Calculated properties

## LiCaAlF6 (space group P312)
DFT-PBEsol results
cell volume (Z = 1): 104.3 Å³

## ZrTiFe4 (space group F-43m)
DFT-r2SCAN results
remark: doubtful
cell volume: 338.9 Å³
number of formula units Z: 4
volume per atom: 14.12 Å³

## hexagonal ZrTi₃ (space group P6₃/mmc)
DFT-PBEsol results
cell volume: 145.4 Å³
number of formula units Z: 2

## monoclinic Tl₂Ga₂S₃Se (space group Pm)
DFT-PBE results
cell volume: 202.2 Å³
number of formula units Z: 1

## tetragonal Ca₂CoIr₃Ge₄ (space group P4̄m2)
DFT-r2SCAN results
cell volume: 175.9 Å³
number of formula units Z: 1

## CsRbV2N4 (space group F-43m)
HSE12s results
cell volume: 550.4 Å³
number of formula units Z: 4

## orthorhombic HgMg₃STe₃ (space group Amm2)
DFT-r2SCAN results
cell volume (16 atoms): 502.3 Å³

## Pb4S2SeTe (space group P4mm)
DFT (LDA) results
cell volume (8 atoms): 218.6 Å³

## cubic LiTaN₂ (space group Fd3̄m)
DFT-r2SCAN results
cell volume: 663.0 Å³
number of atoms in the cell: 64
volume per atom: 10.36 Å³

## tetragonal Ti₄Ni₅Sb₅ (space group I4̄)
DFT-PBE results
cell volume (Z = 2): 515.2 Å³

## orthorhombic TbGdPd₂Cd₈ (space group Cmmm)
PBE+U results
cell volume (Z = 4): 1083 Å³

## AlB7N6P2 (space group Cm)
PBE+D3(BJ) results
cell volume: 346.6 Å³
number of formula units Z: 2

## tetragonal W₃B₂ (space group P4/mbm)
PET-MAD-S 1.6 (machine-learned potential) results
cell volume (10 atoms): 114.8 Å³
volume per atom: 11.48 Å³

## TiCo2Al (space group P4/mmm)
DFT-PBE results
cell volume: 49.59 Å³
number of formula units Z: 1

## tetragonal Zn₃SnSe₄ (space group I4̄2m)
DFT-PBEsol results
cell volume (Z = 2): 409.4 Å³

## TiRu3B (space group Pm-3m)
DFT (LDA) results
cell volume (5 atoms): 63.12 Å³
volume per atom: 12.62 Å³

## In2AlAsTe3 (space group Pm)
DFT-HSE06 results
cell volume: 226.9 Å³
number of atoms in the cell: 7
volume per atom: 32.41 Å³

## hexagonal ThRu₃Si₂ (space group P6/mmm)
r²SCAN+rVV10 results
cell volume: 97.44 Å³
number of formula units Z: 1

## YSeO3F (space group P21/m)
r²SCAN+D3(BJ)-ATM results
cell volume: 198.6 Å³
number of formula units Z: 2

## orthorhombic In₂GaAl₂Sb₅ (space group Imm2)
DFT-PBEsol results
cell volume: 623.1 Å³
number of atoms in the cell: 20

## Ni8SiGe3 (space group P-6m2)
SevenNet-0 (machine-learned potential) results
cell volume: 139.6 Å³
number of formula units Z: 1

## orthorhombic TaNb₃Mo₃Pt (space group Pmmm)
MACE-MPA-0 (machine-learned potential) results
cell volume (Z = 1): 135.3 Å³

## β-K2SO4-type Tl₂SeO₄
BEEF-vdW results
remark: it relaxed far from the starting structure
cell volume: 605.4 Å³
number of formula units Z: 4
volume per atom: 21.62 Å³

## orthorhombic RbSrMnO₃ (space group Cmce)
PBE+U results
cell volume: 847.7 Å³
number of atoms in the cell: 48
volume per atom: 17.66 Å³